DFT results

Task: estimate the r2SCAN with HSE06 band edges result for substitutional Mn on the Be site in SrBe2N2 in I4/mcm, #140 (remark: further charges may be stable).
Answer: zero-phonon line energy E_ZPL for capture of a hole by the defect with charge 0 1.98 eV, lattice relaxation energy for hole capture by the 0 charge state 0.69 eV, ⟨ħω⟩ (h⁺ capture, initial q = 0) 82 meV and luminescence peak if a centre of charge 0 captures a hole radiatively 1.29 eV

Task: estimate the r2SCAN with HSE06 band edges result for O vacancy in ScVO4 in Cmcm (site 8f at 0 0.24 0.04) (remark: further charges may be stable).
Answer: zero-phonon line for electron capture in charge state +2 2.37 eV and configuration-coordinate crossing-point barrier for electron capture by the +2 charge state 0.10 eV

Task: estimate the r2SCAN+rVV10 with HSE06 band edges result for a missing Mg atom in ordered MgTe0.25Se0.75 in R3m, #160 (3a site at (0, 0, 0)) (remark: further charges may be stable).
Answer: zero-phonon line for electron capture in charge state -1 0.50 eV, reorganization energy for electron capture by the q = -1 defect 0.37 eV, mean phonon energy ħω for electron capture at q = -1 29 meV, lower bound on the Huang–Rhys factor S for electron capture in charge state -1 13.0 and configuration-coordinate crossing-point barrier for electron capture by the -1 charge state 0.01 eV

Q: What does r2SCAN+rVV10 with HSE06 band edges give for the H interstitial in Cu6NbVTe8 in P-42m, #111?
A: The zero-phonon line energy E_ZPL for capture of a hole by the defect with charge -1 is 0.78 eV, the lattice relaxation energy for hole capture by the -1 charge state is 0.16 eV, the ⟨ħω⟩ (h⁺ capture, initial q = -1) is 18 meV, the lower-bound Huang-Rhys factor for capture of a hole by the defect with charge -1 is 8.7, the ΔEb (classical, nonradiative hole capture, q = -1) is 0.62 eV and the luminescence peak if a centre of charge -1 captures a hole radiatively is 0.62 eV.